Simulation summary

YCo2B2C in I4/mmm
functional: DFT-PBEsol
net moment: 0.00 μB/formula unit

CoRu2 in P-6m2
functional: DFT-r2SCAN
remark: another spin order may be lower
net moment: 1.61 μB/formula unit

B2CN in Amm2
functional: DFT-r2SCAN
net moment: 0.00 μB/formula unit

SeSn3Te2 in P-3m1
functional: r2SCAN+rVV10
net moment: 0.00 μB/formula unit

BFe in Cmcm
functional: LDA+SOC
net moment: 1.01 μB/formula unit

BiFeTeO6 in P-31c
functional: r2SCAN+U
net moment: 0.00 μB/formula unit

Ni4Ti in R-3m
functional: DFT-r2SCAN
remark: another spin order may be lower
net moment: 2.10 μB/formula unit

Ti2MnFeIr2Ga2 in P-4m2
functional: DFT-r2SCAN
net moment: 3.18 μB/formula unit

Pu2Pt2Ga in P4/mbm
functional: DFT (LDA)
remark: not the ground state
net moment: 10.01 μB/formula unit

CsGaGe2O6 in C2221
functional: DFT-r2SCAN
net moment: 0.00 μB/formula unit

Na7Cd in Fm-3m
functional: DFT-PBE
net moment: 0.00 μB/formula unit

NiRh5Ta2 in Pbam
functional: DFT-r2SCAN
net moment: 0.31 μB/formula unit

GeNiSc2 in Pnma
functional: DFT-PBE
net moment: 0.00 μB/formula unit

B1 AsDy
functional: r2SCAN+rVV10
remark: 4f moments left out
net moment: 0.00 μB/formula unit

Al3LiSe14Y6 in P3
functional: DFT-r2SCAN
net moment: 0.00 μB/formula unit

CaCl4Mn in P2/m
functional: DFT-r2SCAN
remark: other calculations of this phase find no net moment
net moment: 5.00 μB/formula unit

Cs4Cu4S5 in Cmmm
functional: DFT-r2SCAN
net moment: 0.00 μB/formula unit

ScRhH3 in Pm-3m
functional: DFT-r2SCAN
net moment: 0.00 μB/formula unit

C4RuSc3 in Immm
functional: DFT-r2SCAN
net moment: 0.00 μB/formula unit

Co2FeMnPd8 in P-31m
functional: DFT-PBEsol
remark: another spin order may be lower
net moment: 13.11 μB/formula unit

Ca3InN in Pm-3m
functional: r2SCAN+rVV10
net moment: 0.00 μB/formula unit

Al23Ca16O52Sc in I-4
functional: DFT-r2SCAN
net moment: 0.00 μB/formula unit

ClIPd in P2_1/c
functional: r2SCAN+rVV10
net moment: 0.00 μB/formula unit

K2MnO7Se2 in P-42_1m
functional: DFT-r2SCAN
net moment: 0.00 μB/formula unit

CrF4Sr in I4/mcm
functional: r2SCAN+U
remark: the magnetic order is undecided
net moment: 4.00 μB/formula unit

AsCo4Fe3 in Im-3m
functional: DFT-PBE
net moment: 14.95 μB/formula unit

InLiNa in I-4
functional: DFT-r2SCAN
net moment: 0.00 μB/formula unit

CCd2Th3 in Cmmm
functional: DFT-r2SCAN
net moment: 0.00 μB/formula unit

rock-salt PYb
functional: r2SCAN+D4
net moment: 0.69 μB/formula unit

Cs3KO in P6_3/mmc
functional: DFT-r2SCAN
net moment: 0.00 μB/formula unit

C8H24Cl2CuN4O8 in P-1
functional: r2SCAN+rVV10
net moment: 1.00 μB/formula unit

Lu4BiSb3 in Pm-3m
functional: DFT-r2SCAN
net moment: 0.00 μB/formula unit